* rhombohedral CrMoO6Sb2 [R3]: r2SCAN conventional cell volume (hexagonal axes, 30 atoms) 476.4 Å³
* tetragonal Ba7N2Sc3 [I4/mmm]: r2SCAN unit cell volume (24 atoms) 975.4 Å³